Computed values

Compound, Symmetry, Case, Functional, Remark, Result, observed
A7 phosphorus, -, -, DFT (r2SCAN), -, ħω_p 3.2 eV; ⟨v_F²⟩^(1/2) 0.67 ×10⁶ m/s; D(EF) including both spins 0.14 per eV per atom; electron-phonon coupling strength 0.46; λtr 0.47; phonon energy at which the cumulative transport electron-phonon coupling reaches half its total 21 meV, -
gallium trifluoride, Pnma, -, DFT (r2SCAN), -, enthalpy of formation -2.90 eV atom⁻¹, "GaF3 (hexagonal, R-3c): formation enthalpy -1163 kJ/mol"
PaC, Fm-3m, -, DFT (PBEsol), -, volumetric mass density 12.71 g cm⁻³; decomposition energy ΔEd (compound minus competing phases) -30 meV/atom; density of states at the Fermi energy 0.81 per eV per atom, -
Ti2VMo5, I4/mmm, -, DFT (r2SCAN), -, lightness (L*) 82; CIELAB red-green coordinate a* -1; color parameter b* 2; CIELAB chroma C* 2, -
Ac2HgO2, I4/mmm, -, r2SCAN+rVV10, -, enthalpy of formation -2.65 eV atom⁻¹, -
AlCrSe3, Cmc21, -, r2SCAN+rVV10, -, elastic modulus c44 6.5 GPa; elastic modulus c55 39.5 GPa; elastic modulus c66 14.9 GPa, -
TaPt5, Cmmm, -, DFT (r2SCAN), -, Ta 5d PDOS per atom integrated over occupied states 3.7; centroid of the occupied Ta 5d PDOS (EF = 0) -4.20 eV; Pt 5d PDOS per atom integrated over occupied states 8.9; centroid of the occupied Pt 5d PDOS (EF = 0) -3.77 eV, -
Ba2LaNbO6, I4/m, -, DFT (PBEsol), without LO-TO splitting, highest Γ-point phonon frequency 758 cm^-1, -
LaZn2Ga3, P6/mmm, -, BLYP, -, V/N 21.1 Å³ per atom, -
CuCoMnO4, P4122, -, r2SCAN+U shifted to the HSE06 gap, -, calculated offset of the absorption onset above the band gap 0.30 eV; optical absorption edge at 10 μm⁻¹ (direct transitions only) 1.39 eV; α_direct at λ = 589 nm 57 per μm; ideal solar cell efficiency for a 0.5 μm thick absorber with direct absorption only 23.8 %, -
Cr2Mn, C2/m, -1.5% biaxial strain in the (010) plane, DFT (PBEsol), -, DOS near EF (about ±0.2 eV) 1.194 states/eV per atom; E_strain 8.447 meV/atom; mean biaxial stress (tension positive) -8.504 GPa, -
In3P2As(100) slab, C2, thickness t = 6.3 Å, HSEsol, -, surface electron affinity 4.31 eV, -
Cu2HgGeSe2S2(100) slab, C2, "top layer a half layer of Cu, then Se", DFT (r2SCAN), -, "Cu surface-atom displacement along the outward normal, referenced to the slab center -1.10 Å", -
ferroelectric LN, -, "Na_Li, in the growth regime where the defect forms most readily", r2SCAN with HSE06 band edges, -, defect formation energy at the valence band maximum (q = +3) -2.32 eV; defect formation energy at the valence band maximum (q = 0) 0.50 eV, -
strontium yttrium oxide, Fd-3m, electron carriers, HSE06 + spin-orbit coupling, -, thermoelectric power at 900 K and a carrier density of 1e+18 cm⁻³ -541 μV K⁻¹; thermoelectric power at 900 K and a carrier density of 1e+19 cm⁻³ -345 μV K⁻¹; thermoelectric power at 900 K and a carrier density of 1e+20 cm⁻³ -166 μV K⁻¹, -
CoZnIn, Pmmm, -, DFT (r2SCAN), -, imaginary dielectric function ε2 (interband only) at 0.5 eV 20; imaginary dielectric function ε2 (interband only) at 0.75 eV 30; imaginary dielectric function ε2 (interband only) at 1 eV 46; imaginary dielectric function ε2 (interband only) at 1.25 eV 48; imaginary dielectric function ε2 (interband only) at 1.5 eV 39; imaginary dielectric function ε2 (interband only) at 2 eV 19, -